Simulation summary

compound; symmetry; case; functional; result; measured
rock-salt PbSe; Fm-3m; +0.5% biaxial strain in the (110) plane; LDA+SOC; calculated band gap 0.0 eV; unstrained PbSe (cubic, Fm-3m): band gap 0.27 eV (300 K)
TmCuPb; P6₃mc; -; DFT-r2SCAN; "shortest Cu–Pb bond length 2.73 Å; shortest Tm–Cu bond length 2.88 Å"; -